{"compound": "Hg₂MgSe₃", "space_group": "#8", "method": "GGA-PBEsol", "remark": "doubtful: it relaxed to a cell whose proportions differ from the given one's by over 8%", "unit cell volume (12 atoms) [Å³]": 334.6}
{"compound": "aluminum monophosphide", "space_group": "#223", "method": "r2SCAN meta-GGA", "unit cell volume (Z = 6) [Å³]": 303.6}
{"compound": "Zn₂AuErY₂", "space_group": "#164", "method": "GGA-PBEsol", "unit cell volume [Å³]": 131.4, "number of atoms in the cell": 6}
{"compound": "MnMg₅Se₂Te₄", "space_group": "#8", "method": "MACE-MPA-0 (machine-learned potential)", "volume of the unit cell (Z = 2) [Å³]": 761.5, "volume per atom [Å³]": 31.73}
{"compound": "Pt₃Se₄Te₂", "space_group": "#164", "method": "rVV10", "cell volume (9 atoms) [Å³]": 211.1, "volume per atom [Å³]": 23.45}
{"compound": "Ca3CdO4", "space_group": "Cmmm", "method": "MACE-MPA-0 (machine-learned potential)", "unit cell volume (16 atoms) [Å³]": 223.2}
{"compound": "Cd₃PbSe₂S₂", "space_group": "#5", "method": "r2SCAN meta-GGA", "conventional cell volume (Z = 2) [Å³]": 462.1}
{"compound": "LiAuGe2", "space_group": "P-6m2", "method": "GGA-PBEsol", "cell volume V (4 atoms) [Å³]": 125.2}
{"compound": "Zn₂MgCdS₂Se₂", "space_group": "#3", "method": "PET-OMat-S (machine-learned potential)", "cell volume V [Å³]": 192.6, "number of formula units Z": 1}
{"compound": "Sr₅S₄Se", "space_group": "#12", "method": "GGA-PBEsol", "volume of the conventional unit cell (20 atoms) [Å³]": 544.1}
{"compound": "ZrMgN₂", "space_group": "#166", "method": "GGA-PBEsol", "unit cell volume (hexagonal axes, Z = 3) [Å³]": 135.7, "volume per atom [Å³]": 11.31}
{"compound": "HfLaO", "space_group": "#129", "method": "r2SCAN meta-GGA", "volume of the conventional unit cell [Å³]": 133.5, "number of atoms in the cell": 6}